DFT results

| compound | symmetry | functional | remark | magnetic moment per formula unit [μB] |
|---|---|---|---|---|
| VIn3O6 | R3 | DFT-PBEsol | other calculations of this phase find no net moment | 1.91 |
| AsCdS3 | C2/m, monoclinic | r2SCAN+rVV10 | - | 0.00 |